1. tetragonal MnRh2Sn (space group I4/mmm, tetragonal): LDA magnetic moment per formula unit 0.00 μB
2. cubic BiPtBr (space group P213, cubic): r2SCAN+rVV10 magnetic moment per formula unit 0.00 μB
3. cubic Sc3MoN4 (space group I-43m, cubic): r²SCAN magnetic moment per formula unit 0.00 μB
4. orthorhombic Ga3AlN4 (space group Pmn21, orthorhombic): HSE06 magnetic moment per formula unit 0.00 μB